DFT results

1. Ge1 O4 Sn1 (#31): LDA volume of the unit cell 124.5 Å³, number of formula units Z 2, volume per atom 10.37 Å³
2. Cd1 S1 Sn1 Te1 (#31): rev-vdW-DF2 unit cell volume 245.8 Å³, number of formula units Z 2, volume per atom 30.73 Å³
3. Ca1 Ni4 Sn2 (#140): CHGNet 0.3.0 (machine-learned potential) volume of the unit cell (28 atoms) 465.6 Å³
4. C3 Nb1 Zr2 (#164): r2SCAN unit-cell volume (6 atoms) 74.40 Å³, volume per atom 12.40 Å³
5. potassium tetrafluorocuprate(II) (#139): r²SCAN+rVV10 cell volume V 209.4 Å³, number of formula units Z 2
6. TiSHBr (R3m): HSE06+D3 conventional cell volume (hexagonal axes) 186.8 Å³, number of atoms in the cell 12, volume per atom 15.57 Å³
7. Al13 Ba7 (#164): r2SCAN cell volume V 545.6 Å³, number of formula units Z 1
8. Au9 Hf2 Mn1 (#123): PET-OMat-S (machine-learned potential) cell volume 219.7 Å³, number of atoms in the cell 12, volume per atom 18.31 Å³
9. ScPb2TaO6 (Amm2): r2SCAN volume of the unit cell 277.7 Å³, number of atoms in the cell 20, volume per atom 13.88 Å³
10. dicesium selenide (#62): r²SCAN+rVV10 cell volume V 512.9 Å³, number of formula units Z 4, volume per atom 42.74 Å³
11. Y1 Zr3 (#123): PET-OMat-S (machine-learned potential) volume of the conventional unit cell (4 atoms) 100.6 Å³
12. Li2 Mg1 S4 Si1 (#62): HSE06 unit-cell volume 637.4 Å³, number of formula units Z 4
13. Ag1 K2 (#191): r2SCAN unit cell volume 113.7 Å³, number of formula units Z 1
14. F8 Mg1 Zn3 (#71): PET-MAD-S 1.6+D3(BJ) (machine-learned potential) volume of the conventional unit cell 270.3 Å³, number of formula units Z 2
15. Cs2 Se3 (#36): LDA cell volume V (Z = 4) 664.4 Å³
16. gamma-trigermanium tetranitride (#227): PBEsol cell volume V (Z = 8) 557.4 Å³